Computed values

La₂OS₂ (Ibam)
functional: r2SCAN meta-GGA
a-axis length: 6.511 Å
unit-cell edge length b: 11.69 Å
c-axis lattice parameter: 5.937 Å
mass density: 5.260 g/cc
mean nearest-neighbour (NN) spacing: 2.593 Å
average distance between S and its 7 nearest neighbours: 3.065 Å

Al₄Ni₂PtRu (P4/mmm)
functional: r2SCAN meta-GGA
a-axis length: 4.170 Å
c-axis lattice parameter: 5.844 Å

C₂Ge₂Si₃ (R3m), under 4.5 GPa
functional: r2SCAN meta-GGA
a-axis length: 3.393 Å
c-axis lattice parameter: 60.88 Å
mass density: 4.161 g/cc
mean nearest-neighbour (NN) spacing: 2.029 Å
minimum distance from Ge to its nearest neighbors: 1.963 Å
distance from Ge to its farthest first-shell neighbor: 2.344 Å

Cs4ZnP2 (R-3m), +1.6% biaxial strain in the (0001) plane
functional: r2SCAN meta-GGA
a-axis length: 6.274 Å
c-axis lattice parameter: 27.30 Å
mass density: 3.528 g/cc
mean nearest-neighbour (NN) spacing: 3.019 Å
minimum distance from Cs to its nearest neighbors: 3.513 Å
distance from Cs to its farthest first-shell neighbor: 3.816 Å